First-principles data

Within RPBE, a ThCo₂GeAs(001) slab in I4mm, #107 (remark: on the Th side of (001), nearest to Ge) is found to have an E_ads(dissociated N₂, adjacent fragments, RPBE) of -1.55 eV.